Computed values

When Ba3Fe3NbSi2O14 [P321] is calculated with r²SCAN+U and HSE06, the elastic constant (C11) is 129 GPa, the elastic constant (C12) is 62.5 GPa, the elastic constant (C13) is 71.2 GPa, the elastic constant (C33) is 162 GPa, the elastic constant (C44) is 48.9 GPa and the elastic constant (C14) is 7.2 GPa.
When AgBa₄Zn₃ [Pmm2, #25] is calculated with DFT (r2SCAN), the bulk modulus is 22 GPa.